Y3Pd4As4 in Immm by r2SCAN => elastic tensor component C11 184 GPa, elastic tensor component C12 109 GPa, elastic tensor component C13 74.8 GPa, elastic tensor component C22 142 GPa, elastic tensor component C23 76.1 GPa, elastic tensor component C33 208 GPa
Rb2MgGeTe4 in I-42m, +1.6% biaxial strain in the (100) plane, other dimensions held by r2SCAN => wavenumber of the lowest-lying optical phonon at the Brillouin zone centre (negative if imaginary) 45.29 1/cm
Hf4CoAg(110) surface in P4/mmm, 8.9 Å film by mBEEF (remark: doubtful) => work function φ 3.90 eV
SrSc2O4 in Pnma, at 600 K by r2SCAN => frequency at 50% cumulative lattice thermal conductivity for 100 nm grains 103 1/cm, frequency at 90% cumulative lattice thermal conductivity for 100 nm grains 290 1/cm
K2Na(NH2)3 in P42/m, holes by HSE06 with spin–orbit coupling (remark: The holes are so heavy that they may hop rather than move in bands, which the calculation assumes) => Seebeck coefficient α for a doping density of 1e+18/cm³ at room temperature 723 μV K⁻¹, Seebeck coefficient α for a doping density of 1e+19/cm³ at room temperature 524 μV K⁻¹, Seebeck coefficient α for a doping density of 1e+20/cm³ at room temperature 326 μV K⁻¹, Seebeck coefficient α for a doping density of 1e+21/cm³ at room temperature 128 μV K⁻¹
Mg2ZnN2 in I4/mmm, at 12 GPa by PBEsol => wavenumber of the lowest-lying optical phonon at the Brillouin zone centre (negative if imaginary) 157.3 1/cm
MnP2S6 in C2/c by HSE06 => computed minimum direct energy gap 3.03 eV
TbPt4In in F-43m by r2SCAN => Tb 5d projected DOS at the Fermi level (states/eV per Tb atom) 0.33, Pt 5d projected DOS at the Fermi level (states/eV per Pt atom) 0.45, In 5s projected DOS at the Fermi level (states/eV per In atom) 0.055, In 5p projected DOS at the Fermi level (states/eV per In atom) 0.62